Simulation summary

Task: estimate the r2SCAN meta-GGA result for Au8Mo in #139.
Answer: ρ 17.50 g/cc, lattice parameter a 8.705 Å and ⟨dNN⟩ (Au site, 12-fold coordination) 2.924 Å

Q: What does r2SCAN meta-GGA give for rock-salt sodium bromide?
A: The ρ is 3.24 g/cc and the atomization energy per atom is 3.01 eV/atom.
As measured, NaBr (Fm-3m) has a density of 3.21 g/cm³ (NaCl type) and a cohesive energy of 2.95 eV per atom.

Q: What does GGA-PBEsol give for Sc6S5 in C2/m?
A: The ρ is 3.60 g/cc, the signed distance to the hull of all other phases (positive above) is -6 meV per atom and the density of states at the Fermi level is 0.41 per eV per atom.

Q: What does r2SCAN meta-GGA give for Ba6PdSr2 in #225?
A: The ρ is 3.47 g/cc.

Q: What does r2SCAN meta-GGA give for Ca2SrTe3 in #164?
A: The ρ is 4.461 g/cc, the average nearest-neighbor distance ⟨dNN⟩ is 3.225 Å, the lattice parameter a is 4.587 Å, the c lattice constant is 11.25 Å and the ⟨dNN⟩ (Te site, 6-fold coordination) is 3.245 Å.

Task: estimate the r²SCAN+U result for KMo2(PO4)3 in C2.
Answer: ρ 3.42 g/cc and signed distance to the hull of all other phases (positive above) -1 meV per atom

Q: What does r2SCAN meta-GGA give for CCo2GaY in #63?
A: The ρ is 7.01 g/cc, the atomization energy per atom is 5.15 eV/atom and the density of states at the Fermi level is 0.53 per eV per atom.

Task: estimate the r²SCAN+rVV10 result for AlSiAsO6 in P42nm.
Answer: ρ 4.93 g/cc and atomization energy per atom 5.67 eV/atom

Task: estimate the r2SCAN meta-GGA result for BLiO6Si2 in #5.
Answer: ρ 2.66 g/cc, signed distance to the hull of all other phases (positive above) 36 meV per atom and atomization energy per atom 6.23 eV/atom

Q: What does r2SCAN meta-GGA give for Co4Ta in #87?
A: The ρ is 11.38 g/cc, the average nearest-neighbor distance ⟨dNN⟩ is 2.415 Å, the lattice parameter a is 5.641 Å, the c lattice constant is 3.820 Å and the ⟨dNN⟩ (Co site, 12-fold coordination) is 2.581 Å.

Q: What does r2SCAN meta-GGA give for Bi2O5Ru in #14?
A: The ρ is 8.44 g/cc, the signed distance to the hull of all other phases (positive above) is 97 meV per atom and the atomization energy per atom is 4.29 eV/atom.

Task: estimate the r²SCAN+rVV10 result for amorphous germanium-arsenic-tellurium-selenium (15 at.% Ge, 27 at.% As, 15 at.% Te and 43 at.% Se) (remark: a learned potential made the glass).
Answer: mass density 4.573 g/cc, tensile modulus 17.470 GPa, average coordination number 2.567, avg. bond length 2.465 Å and energy of formation ΔEf -0.064 eV/atom

Task: estimate the r²SCAN+D3(BJ) result for Nb3S8Se in #12.
Answer: ρ 4.261 g/cc, average nearest-neighbor distance ⟨dNN⟩ 2.440 Å, lattice parameter a 11.48 Å, b-axis lattice constant 7.027 Å, c lattice constant 5.934 Å and β angle of the conventional unit cell 90.14 °

Q: What does r²SCAN+rVV10 give for Cu2SnO5 in C2/c?
A: The ρ is 6.58 g/cc, the signed distance to the hull of all other phases (positive above) is 55 meV per atom and the atomization energy per atom is 4.34 eV/atom.

Task: estimate the r²SCAN+rVV10 result for amorphous Ta13.1Ti8.4Zr6.5Hf3.1O68.8 (remark: a learned potential made the glass).
Answer: mass density 6.54 g/cc

Task: estimate the HSE06 hybrid DFT result for MgCdAt4 in I-4 (1 + 1 superlattice).
Answer: ρ 5.571 g/cc, average nearest-neighbor distance ⟨dNN⟩ 2.854 Å, lattice parameter a 6.885 Å, mean interatomic distance between magnesium and its 4 nearest neighbouring atoms 2.843 Å and mean interatomic distance between cadmium and its 4 nearest neighbouring atoms 2.906 Å

Task: estimate the r2SCAN meta-GGA result for FeGaSi in #70.
Answer: ρ 6.40 g/cc, signed distance to the hull of all other phases (positive above) 146 meV per atom, atomization energy per atom 4.11 eV/atom and density of states at the Fermi level 0.46 per eV per atom

Task: estimate the r2SCAN meta-GGA result for tetragonal Fe2B in I4/mcm.
Answer: ρ 7.41 g/cc
Experimentally, it has a density of 7.336 g/cm³ (X-ray).

Task: estimate the r2SCAN meta-GGA result for AlCo6Sc12 in #204.
Answer: ρ 4.25 g/cc, signed distance to the hull of all other phases (positive above) 55 meV per atom, atomization energy per atom 4.42 eV/atom and density of states at the Fermi level 0.68 per eV per atom

Q: What does r2SCAN meta-GGA give for GaN7Sc6 in #148?
A: The ρ is 4.662 g/cc, the average nearest-neighbor distance ⟨dNN⟩ is 2.221 Å, the lattice parameter a is 8.354 Å, the c lattice constant is 7.736 Å and the ⟨dNN⟩ (Ga site, 6-fold coordination) is 2.220 Å.

Task: estimate the r2SCAN meta-GGA result for C3Nb2Ti in #71.
Answer: ρ 6.85 g/cc, signed distance to the hull of all other phases (positive above) -5 meV per atom, atomization energy per atom 7.52 eV/atom and density of states at the Fermi level 0.32 per eV per atom

Q: What does r2SCAN meta-GGA give for Pd2AlGa in P4/mmm (3 + 3 superlattice)?
A: The ρ is 8.935 g/cc, the average nearest-neighbor distance ⟨dNN⟩ is 2.646 Å, the lattice parameter a is 3.044 Å, the c lattice constant is 18.63 Å, the mean interatomic distance between aluminum and its 8 nearest neighbouring atoms is 2.639 Å and the mean interatomic distance between gallium and its 8 nearest neighbouring atoms is 2.669 Å.

Task: estimate the r2SCAN meta-GGA result for CrCu16S32Sn8Zn7 in #5.
Answer: ρ 4.57 g/cc, signed distance to the hull of all other phases (positive above) 22 meV per atom and atomization energy per atom 3.64 eV/atom

Task: estimate the r2SCAN meta-GGA result for Sb2SnSr in #12 (non-spin-polarized).
Answer: ρ 5.49 g/cc, atomization energy per atom 3.14 eV/atom and density of states at the Fermi level 0.164 per eV per atom